DFT (r2SCAN) run on cubic Laves phase Mg2Th finished: ⟨V_Bader⟩(Th) = 41.4 Å3, ⟨V_Bader⟩(Mg) = 15.1 Å3
HSE06 + SOC run on ordered BiTe0.5S2.5 in Cmcm finished: thermopower S (undoped, T = 300 K) = -489 μV K⁻¹, thermopower S (undoped, T = 600 K) = -326 μV K⁻¹, thermopower S (undoped, T = 900 K) = -247 μV K⁻¹
DFT (r2SCAN) run on AuScY2C in P4/mmm finished: interband imaginary permittivity ε″ at 3 eV = 8.7, interband imaginary permittivity ε″ at 5 eV = 7.8
DFT (r2SCAN) run on (1 0 1)-oriented GaHg2AgS4 surface in I-42m, terminated by half a plane of Ag over S, from the bulk band edges finished: VBM depth below vacuum = 5.92 eV
vdW-DF3-opt2 run on rock-salt BaTe in Fm-3m finished: calculated electronic band gap = 1.51 eV
r²SCAN+rVV10 and r²SCAN run on Sn2Sr3As4 in P21/c finished: centre of the most intense infrared absorption band = 141 cm^-1, integrated IR intensity (strongest peak) = 343 km/mol, total IR intensity = 2216 km/mol, highest longitudinal-optic (LO) polar mode frequency = 246 cm^-1
r²SCAN+rVV10 run on CaBiAuSe3 in P21/m finished: Bi quadrupolar coupling magnitude = 124 MHz, frequency of the uppermost Bi NQR line = 19.9 MHz
DFT (r2SCAN) run on Al8Zn3Y3 in Immm finished: atomic volume = 18.7 A^3/atom
DFT (r2SCAN) run on (0 0 1)-oriented TaCu2AgSe4 surface in P-42m (remark: may be polar) finished: surface energy per unit area = 0.55 J m⁻²
DFT-PBEsol run on Ca6S5Se in C2/m, at 8 GPa finished: lowest ω_opt(Γ) (< 0 if imaginary) = 133.8 cm^-1, orientationally averaged electronic relative permittivity εr,∞ = 5.688, n_avg (long-wavelength limit, mean over directions) = 2.385
r²SCAN+U run on Rb3MgNi2F9 in P-3m1 finished: electron effective mass in the ab plane = 7.5 m0, conduction-band effective mass along c = 44 m0
r²SCAN+rVV10 with HSE06 band edges run on R-3m RbYS2(10-14) on P63/mmc MoSe2(0001) finished: VBM of RbYS2 relative to MoSe2 = -0.0258 eV, CBM of RbYS2 relative to MoSe2 = 1.79 eV
hybrid DFT (HSE06) run on NbKO3 in Amm2, biaxial ε∥ = -1.6%, (010) plane finished: calculated electronic band gap = 3.47 eV
DFT (r2SCAN) run on MgBaH3F in Cmcm finished: E above hull = 24 meV/atom, crystal binding energy relative to isolated atoms = 3.30 eV per atom, ρ = 3.79 g/cm3
DFT (r2SCAN) run on AuRhV3 in I4mm finished: atomic volume = 14.2 A^3/atom
r²SCAN+U run on GaNi2SbO6 in R3 finished: root mean square atomic displacement (Ni, ∥ c, 298 K) = 0.064 Å, rms displacement of Ni perpendicular to c at 298 K = 0.060 Å, root mean square atomic displacement (Ga, ∥ c, 298 K) = 0.064 Å, rms displacement of Ga perpendicular to c at 298 K = 0.060 Å, root mean square atomic displacement (Sb, ∥ c, 298 K) = 0.052 Å, rms displacement of Sb perpendicular to c at 298 K = 0.050 Å
PBEsol+U run on double perovskite OsCa3O6 finished: centre of the most intense infrared absorption band = 567 cm^-1, integrated IR intensity (strongest peak) = 1728 km/mol, total IR intensity = 10180 km/mol, highest longitudinal-optic (LO) polar mode frequency = 683 cm^-1
EAM (force field) run on AlNi7 in I4/mmm, +1.5% biaxial strain in (100), no Poisson relaxation (remark: without LO-TO splitting) finished: highest phonon wavenumber at q = 0 (without LO–TO splitting) = 356 cm^-1
vdW-DF2 run on TeOH2 in Pca21 finished: atomic volume = 15.3 A^3/atom
hybrid DFT (HSE06) run on In5Ag in I4/mcm, at a pressure of 1 GPa finished: atomic volume = 24.7 A^3/atom
r²SCAN+rVV10 with HSE06 band edges run on Pm-3m NdCd(100) on P63/m Si3N4(10-10) (remark: this method failed a lab check: a barrier's change between two metals on one substrate; 4f levels left out) finished: n-type SBH = 3.22 eV, p-type SBH = 2.57 eV
DFT-PBEsol run on Al2InB2N5 in Imm2 finished: atomic volume = 9.2 A^3/atom
hybrid DFT (HSE06) run on BaB2SiO6 in R-3 finished: calculated electronic band gap = 6.67 eV
DFT (r2SCAN) run on CdPd3Sr3 in Cmcm finished: atomic volume = 26.1 A^3/atom